## BeAl2Si2O8 (I4_1/acd)
DFT (r2SCAN) results
net magnetic moment: 0.00 μB/formula unit

## Ag5Ga (P-62m)
DFT (r2SCAN) results
net magnetic moment: 0.00 μB/formula unit